We ran HSE06 on the La-La pair (La_Hf–La_Zr) in HZO (HfZrO4) [Pc] (ordered alloy) and found that its M_tot (q = 0) is 0 μB and its M_tot (q = -2) is 0 μB.